{"compound": "hexagonal TiNb2Zn6", "space_group": "P6/mmm, #191", "method": "r2SCAN meta-GGA", "site moments (Ti) [μB]": 0.14}
{"compound": "SrCa4P8", "space_group": "C2/m", "method": "r2SCAN meta-GGA", "gap slope with pressure [meV/GPa]": -28.8, "computed gap slope with log volume [eV]": 1.57, "computed least direct gap slope with log volume [eV]": 1.64, "hydrostatic bulk modulus [GPa]": 54.4}
{"compound": "LaSiBO5", "space_group": "P31", "method": "HSE06 hybrid DFT", "computed band gap [eV]": 7.18}
{"compound": "orthorhombic Ge2V3O8", "space_group": "Cmce, #64", "method": "HSE06 hybrid DFT", "largest atomic moment [μB]": 2.07, "magnetisation [T]": 0.00, "lead of parallel spins over the best other order [meV per magnetic atom]": -83.6}